Simulation summary

At the DFT (r2SCAN) level, La4AgPdSn8 intermetallic [Cm, monoclinic] shows a lattice parameter a of 9.090 Å, a b of 9.025 Å, a unit-cell parameter c of 9.747 Å, a crystallographic density Dx of 7.344 g/cm³, a mean nearest-neighbour (NN) spacing of 2.898 Å and a conventional unit cell angle β of 103.5 deg.